Computed values

* Sr2ScSbO6 (P21/c), (001) surface, ending in Sr2O2 over 2 O and, on the other side, ending in 2 O over ScSb: r²SCAN γ_avg 1.32 J/m^2, energy of occupied surface states above the valence band maximum 0.60 eV, surface LUMO depth below the bulk conduction band minimum 1.63 eV, average isotropic surface stress (positive = tensile) 1.7 N/m
* Ta3Ru5B2(110) (P4/mbm), terminated by half a plane of Ru, with B beneath and, on the other side, terminated by half a plane of Ru, with Ta2Ru2B2 beneath: r²SCAN γ_avg 3.10 J/m^2, average isotropic surface stress (positive = tensile) 2.3 N/m
* Ba2CaSeO6(100) (Fm-3m), CaSeO4-terminated, with O beneath and, on the other side, O-terminated, with 2 Ba beneath: r²SCAN γ_avg 0.97 J/m^2, energy of occupied surface states above the valence band maximum 0.72 eV, surface LUMO depth below the bulk conduction band minimum 0.48 eV, average isotropic surface stress (positive = tensile) 1.7 N/m
* ordered CdGeAs1.5P0.5(110) (C2), terminated by half a plane of As, with Cd beneath: r²SCAN+rVV10 γ_avg 0.80 J/m^2, average isotropic surface stress (positive = tensile) 1.9 N/m
* Ca5Au3(001) (I4/mcm), Au-terminated, with 2 Ca beneath and, on the other side, terminated by 2 Ca, with CaAu2 beneath: r²SCAN γ_avg 0.58 J/m^2, average isotropic surface stress (positive = tensile) -0.5 N/m
* PdPtZn (Pm), (100) surface, ending in Pd over Zn and Pd and, on the other side, ending in Zn over Pt: r²SCAN γ_avg 1.55 J/m^2, average isotropic surface stress (positive = tensile) 1.5 N/m
* CdZnSe2 (P3m1), (10-10) surface, ending in CdSe over ZnSe and, on the other side, ending in ZnSe over CdSe: r²SCAN+rVV10 γ_avg 0.41 J/m^2, average isotropic surface stress (positive = tensile) 0.3 N/m
* Ru2NbAl(111) (Fm-3m), Al-terminated, with Ru beneath and, on the other side, Ru-terminated, with Nb beneath: r²SCAN γ_avg 3.37 J/m^2, average isotropic surface stress (positive = tensile) 2.4 N/m
* NdCo2B2 (I4/mmm), (001) surface, ending in Nd over B and, on the other side, ending in B over 2 Co: r²SCAN γ_avg 1.85 J/m^2, average isotropic surface stress (positive = tensile) 0.1 N/m
* Ca2MgIr4Ge3(101) (P-4m2), terminated by half a plane of Ca, with IrGe beneath and, on the other side, terminated by half a plane of Ca, with MgIr beneath: r²SCAN γ_avg 1.39 J/m^2, average isotropic surface stress (positive = tensile) 1.5 N/m
* PdVS2(10-11) (P-6m2), S-terminated, with V beneath and, on the other side, S-terminated, with Pd beneath: r²SCAN γ_avg 1.15 J/m^2, average isotropic surface stress (positive = tensile) 1.7 N/m
* MnFeV4O12(010) (C2), terminated by 2 O, with MnV2 beneath and, on the other side, terminated by 2 O, with FeV2 beneath: r²SCAN+U γ_avg 0.53 J/m^2, average isotropic surface stress (positive = tensile) -0.8 N/m
* 4H-SnS2 (P63mc), (0001) surface, ending in S over Sn: r²SCAN+rVV10 γ_avg 0.14 J/m^2, energy per unit area to cleave the crystal 17.4 meV Å⁻², average isotropic surface stress (positive = tensile) 0.1 N/m
* Sr3La4O9(001) (Cc), terminated by half a plane of O, with Sr and O beneath: r²SCAN γ_avg 1.25 J/m^2, average isotropic surface stress (positive = tensile) 0.0 N/m
* Cu3Au-type PdCu3(110), PdCu-terminated, with 2 Cu beneath and, on the other side, terminated by 2 Cu, with PdCu beneath: r²SCAN γ_avg 1.78 J/m^2, average isotropic surface stress (positive = tensile) 1.4 N/m
* Fe3Co(101) (Immm), Co-terminated, with Fe beneath and, on the other side, Fe-terminated, with Fe and Fe beneath: r²SCAN γ_avg 2.83 J/m^2, average isotropic surface stress (positive = tensile) 3.0 N/m